DFT results

monoclinic YNbO4 (yttrium orthoniobate) (#13), [100] axis strained uniaxially by -1.2% | DFT (r2SCAN) | softest optical mode frequency at q = 0 (negative if unstable) 135.2 cm⁻¹
orthorhombic ScGaAlN3 (#44) | DFT (PBEsol) | softest optical mode frequency at q = 0 (negative if unstable) 161.6 cm⁻¹ | average electronic part of the relative permittivity 7.916 | κ_l,avg (300 K) 7.940 W/(m·K) | mean phonon thermal conductivity κ_ph at 300 K, excluding phonon-isotope scattering 7.955 W/(m·K) | isotropically averaged refractive index n(λ → ∞) 2.813
dinickel orthosilicate spinel, ε_biax = +3% in the (111) plane, all other strains zero | DFT (r2SCAN) | softest optical mode frequency at q = 0 (negative if unstable) 147.0 cm⁻¹
monoclinic Cd3Zn3S2Te4 (#8), biaxially strained by +0.5% in the (001) plane | hybrid DFT (HSE06) | softest optical mode frequency at q = 0 (negative if unstable) 27.42 cm⁻¹
Pb3CdTe4 (P4/mmm) | PET-MAD-S 1.6 (machine-learned potential) | softest optical mode frequency at q = 0 (negative if unstable) -44.03 cm⁻¹
CsAgSe (P4/nmm) | DFT (LDA) | softest optical mode frequency at q = 0 (negative if unstable) 12.03 cm⁻¹
cubic Ni3Si (trinickel silicide) (#221), [110] axis strained uniaxially by +1% | DFT (PBEsol) | softest optical mode frequency at q = 0 (negative if unstable) 203.1 cm⁻¹
Y2Pt3PdZn2 (P3m1) | PET-OMAD-S (machine-learned potential) | softest optical mode frequency at q = 0 (negative if unstable) 59.15 cm⁻¹
monoclinic Cs2TiCl4Br2 (#12) | DFT (PBEsol) | softest optical mode frequency at q = 0 (negative if unstable) 35.57 cm⁻¹ | average electronic part of the relative permittivity 3.735 | isotropically averaged refractive index n(λ → ∞) 1.933
rhombohedral Mg2Pb2SnS5 (#160), 2 GPa | DFT (r2SCAN) | softest optical mode frequency at q = 0 (negative if unstable) 37.58 cm⁻¹
Ti2W3O12 (Pbcn) | DFT (PBEsol) | softest optical mode frequency at q = 0 (negative if unstable) 45.45 cm⁻¹
trigonal InAl3P3As (#156) | GFN1-xTB (tight binding) | softest optical mode frequency at q = 0 (negative if unstable) 40.22 cm⁻¹